Calculated properties

Formula & Symmetry & Case & Theory & Remark & r2SCAN energy of H$_{2}$ fragments coadsorbed on neighboring sites [eV] \\
\hline
HfTaSe4 & C2/m & (100) surface & r²SCAN & on (100), next to Hf and Ta & 1.62 \\